Computed values

orthorhombic Lu3S4 in Cmmm by DFT (r2SCAN) → heat of formation -2.28 eV/atom
Li3BaAg in P63/mmc by r2SCAN+rVV10 → heat of formation -0.06 eV/atom
Nd2NiMnO6 in C2/m by r2SCAN+U (remark: 4f moments left out) → maximum local magnetic moment 2.73 μB, saturation magnetization 0.51 T, FM stabilisation energy against the most favourable competing order 27 meV per magnetic atom
orthorhombic TiPr2O5 in Pnma, (1 1 0) facet, a half layer of O termination above Pr, Pr, Ti, 3 O, 3 O, Ti, Pr, Pr, 4 O and Pr, from the bulk band edges by hybrid DFT (HSE06) (remark: 4f levels left out) → surface ionization energy 6.54 eV
triclinic TiCaK2Se4 in P1 by optB88-vdW (remark: doubtful: it includes the strain energy of another functional's geometry) → ΔE relative to the P2/m configuration -18.73 meV/atom
α-PbO2-type SnO2, C-on-O substitution by r2SCAN with HSE06 band edges (remark: further charges may be stable) → number of unpaired electrons in the +4 charge state 0.00, number of unpaired electrons in the +2 charge state 0.00, number of unpaired electrons in the +1 charge state 1, number of unpaired electrons in the 0 charge state 0.00, number of unpaired electrons in the -1 charge state 1
tetragonal SnCuSeF in P4/nmm, p-type conduction by r2SCAN + spin-orbit coupling (remark: The undoped crystal's own electrons and holes change the coefficient by 10 μV/K or more up to 10¹⁸ per cm³ at 600 K and up to 10¹⁹ at 900 K, and the second set's often at heavier doping and lower temperature too. Those values, of which some even have their sign reversed, hang on the gap, and on giving electrons and holes the same relaxation time. r2SCAN usually makes a gap too narrow. HSE06 gives these bands a gap of 1.23 eV) → (S²σ/τ)_max at T = 300 K 32 ×10¹⁰ W/(m K² s), (S²σ/τ)_max at T = 600 K 64 ×10¹⁰ W/(m K² s), (S²σ/τ)_max at T = 900 K 85 ×10¹⁰ W/(m K² s)
cubic Ba3GeS5 in P-43m by DFT (r2SCAN) → computed band gap 2.84 eV; vs measured: Ba3GeS5 (orthorhombic, Pnma): band gap 3.0 eV (single crystal)
orthorhombic Fe5Mn5Si6 in Amm2 by DFT (r2SCAN) → saturation magnetization 1.44 T, spin polarization P at the Fermi energy -40 %
BaY15Pt16P16 in Fmm2 by DFT (r2SCAN) → shear modulus of elasticity 51 GPa, E-modulus 135 GPa
orthorhombic Ga2NiTb in Cmcm by DFT (r2SCAN) (remark: metallic, and in good metals electrons carry most of the heat) → K/G 1.89, P-wave velocity VP 4.46 km s⁻¹, shear wave velocity 2.48 km s⁻¹, mean sound velocity vm 2.77 km s⁻¹, Debye temperature (ΘD) 319 K, minimal lattice thermal conductivity (k_min) 0.79 W/m·K
tetragonal CdCu2SiSe4 in I-42m, negative charge carriers (e⁻) by r2SCAN + spin-orbit coupling (remark: The undoped crystal's own electrons and holes change the coefficient by 10 μV/K or more up to 10¹⁸ per cm³ at 900 K, and the second set's often at heavier doping and lower temperature too. Those values hang on the gap, and on giving electrons and holes the same relaxation time. r2SCAN usually makes a gap too narrow. HSE06 gives these bands a gap of 1.45 eV) → (S²σ/τ)_max at T = 300 K 1.3 ×10¹⁰ W/(m K² s), (S²σ/τ)_max at T = 600 K 3.5 ×10¹⁰ W/(m K² s), (S²σ/τ)_max at T = 900 K 9.9 ×10¹⁰ W/(m K² s)